Computed values

With r²SCAN+rVV10, we obtain for NbTe₂ (R3m) a volume of the unit cell (hexagonal axes, Z = 3) of 244.0 Å³.
With PET-OMat-S (machine-learned potential), we obtain for ZrCd₂ (I4/mmm) a unit cell volume (Z = 2) of 129.7 Å³.
Calculations on LaFe2Ge2 (I4/mmm) with LDA yield a volume of the unit cell (10 atoms) of 163.7 Å³ and a volume per atom of 16.37 Å³.
Calculations on Au₂CrO₂ (P3̄m1) with PBEsol yield a conventional cell volume (Z = 1) of 63.94 Å³.
Calculations on Al₆NP₅ (Pmm2) with LDA yield a cell volume of 216.0 Å³, a number of atoms in the cell of 12 and a volume per atom of 18.00 Å³.
With r2SCAN, we obtain for Ti₂TcO₆ (Pbcn) a conventional cell volume (36 atoms) of 377.3 Å³.
Calculations on NbRu₃B (Pm3̄m) with HSE06 yield a volume of the unit cell of 65.12 Å³ and a number of atoms in the cell of 5.
With r2SCAN, we obtain for K5Sr2Sb3 (I4/mmm) a volume of the conventional unit cell (20 atoms) of 835.5 Å³ and a volume per atom of 41.77 Å³.